triclinic C5H7N3OS2 (P-1, #2) by r2SCAN+rVV10 -> elastic constant (C44) 12.2 GPa, elastic constant (C55) 13.9 GPa, elastic constant (C66) 9.5 GPa, elastic constant (C14) -0.1 GPa, elastic constant (C15) -3.4 GPa, elastic constant (C16) 3.5 GPa
orthorhombic Y2Mo3O12 (yttrium molybdate) (Pba2, #32), Y_i by HSE06 -> transition level above valence band (+3/+2) 3.00 eV, transition level below conduction band (+3/+2) 2.03 eV
tetragonal SnLi8 (I4/mmm, #139) by r²SCAN -> density 1.665 g/cm³, lattice constant a 8.683 Å, lattice constant c 4.609 Å
orthorhombic SnY3S6 (Cmc2_1, #36) by r²SCAN -> states at the Fermi level 0.12 per eV per atom
cubic ordered Ga0.25Al0.75As (P-43m, #215), (001) plane strained biaxially by +3% by PBEsol (remark: without LO-TO splitting) -> highest zone-center phonon frequency 363 cm⁻¹
cubic NiCaBa3 (Pm-3m, #221) by r²SCAN -> field gradient Vzz (Ba) -3.86 ×10²¹ V/m², field gradient's asymmetry (Ba) 0.00, quadrupole coupling size (Ba) 22.0 MHz, highest NQR line (Ba) 11.0 MHz, field gradient Vzz (Ca) 0.00 ×10²¹ V/m², field gradient Vzz (Ni) 0.00 ×10²¹ V/m²
hexagonal Ru2B3 (P6_3/mmc, #194), valence-band holes by r2SCAN+SOC (remark: The undoped crystal's own electrons and holes change the coefficient by 10 μV/K or more up to 10²¹ per cm³ at 300 K, up to 10²¹ at 600 K and up to 10²¹ at 900 K, and the second set's often at heavier doping and lower temperature too. Those values hang on the overlap, and on giving electrons and holes the same relaxation time. r2SCAN can close a real gap) -> Seebeck coefficient at 300 K (doping 1e+18 per cm³) 2 μV/K, Seebeck coefficient at 300 K (doping 1e+19 per cm³) 2 μV/K, Seebeck coefficient at 300 K (doping 1e+20 per cm³) 2 μV/K, Seebeck coefficient at 300 K (doping 1e+21 per cm³) 2 μV/K
orthorhombic CuZrSi (Pnma, #62), (1 0 1) facet by r²SCAN -> surface energy 2.00 J/m²